Simulation summary

compound & symmetry & system & theory & result \\
\hline
Cs2SrCdBr6 & Fm-3m & - & PBEsol & E_f -1.75 eV per atom \\
Sc2Se & P6_3/mmc & - & r2SCAN & Sc 3d PDOS at E_F (states/eV/Sc atom) 0.87; Se 4p PDOS at E_F (states/eV/Se atom) 0.055 \\
Ba4IrO6 (11-20) surface & R-3c & terminated by 2 Ba over 2 O & r2SCAN & half the trace of the surface stress tensor (tensile positive) 0.9 N/m \\
Ba2ZnSc(BO3)3 & P-1 & - & r2SCAN & maximum phonon wavenumber 1364 cm-1; maximum ω_LO(Γ) 1364 cm-1; arithmetic mean of the phonon frequencies 476 cm-1; first-moment Debye temperature 913 K; largest frequency gap in the phonon band structure 239 cm-1; phonon zero-point energy E_ZP 88.6 meV per atom \\